Simulation summary

orthorhombic IrGeP in Pmn2₁, #31, hole carriers by HSE06 + SOC → maximum PF/τ at 300 K with a Seebeck coefficient of at least 100 μV/K in magnitude 9.4 ×10¹⁰ W/(m K² s)
rhombohedral trichlorosulfonium hexachloroantimonate (SbSCl₉) in R3̄m, #166 by r2SCAN+rVV10 → effective mass of electrons in the (001) plane 2.8 m_0, electron effective mass along [001] 37 m_0
tetragonal GeSnC in I4₁md, #109 by MS-B86bl → electronic density of states near the Fermi level (within about 0.4 eV) 0.325 states/eV per atom
monoclinic bismuth diselenide (BiSe₂) in C2/m, #12, N(Se), Wyckoff position 4i (0.39, 0, 0.93), at the chemical potential limit that most favours the defect by r2SCAN+rVV10 with HSE06 band edges → formation energy (charge +3, Fermi level at VBM) 3.93 eV, formation energy (charge +2, Fermi level at VBM) 3.71 eV, formation energy (charge +1, Fermi level at VBM) 3.59 eV, formation energy (charge 0, Fermi level at VBM) 3.73 eV, formation energy (charge -1, Fermi level at VBM) 4.13 eV